DFT results

Q: What does r2SCAN give for InS in Pbca?
A: The unit cell volume (16 atoms) is 415.5 Å³.

Task: estimate the r2SCAN result for Rb2InGe4As7 in Cm.
Answer: unit cell volume 804.4 Å³ and number of atoms in the cell 28

Q: What does revTPSS give for half-Heusler NbCoGe?
A: The conventional cell volume is 178.4 Å³ and the number of atoms in the cell is 12.

Task: estimate the HISS result for NaCu3O2 in P2.
Answer: unit cell volume 174.0 Å³, number of formula units Z 2 and volume per atom 14.50 Å³

Task: estimate the PET-OMAD-S (machine-learned potential) result for SiGe2P4 in P21/m.
Answer: unit-cell volume (14 atoms) 310.4 Å³

Task: estimate the HSE06 result for ZrTiNbN3 in P312.
Answer: unit cell volume 130.6 Å³, number of atoms in the cell 12 and volume per atom 10.88 Å³

Q: What does rev-vdW-DF2 give for Au3VTe4 in P-43m?
A: The unit cell volume is 245.3 Å³ and the number of atoms in the cell is 8.

Task: estimate the LDA result for Nb4W in R-3m.
Answer: volume of the unit cell (hexagonal axes, Z = 3) 251.9 Å³

Q: What does r2SCAN give for InGaS2 in P-1?
A: The unit cell volume (8 atoms) is 189.5 Å³.

Task: estimate the r2SCAN result for Ge2BiSbTe5 in Cm.
Answer: unit cell volume (18 atoms) 592.8 Å³ and volume per atom 32.93 Å³

Q: What does r2SCAN give for TlMg7ScSi7F48 in P1?
A: The cell volume (64 atoms) is 743.0 Å³.

Q: What does r2SCAN give for CsCd4Fe5S12 in P1?
A: The unit cell volume is 527.6 Å³ and the number of formula units Z is 1.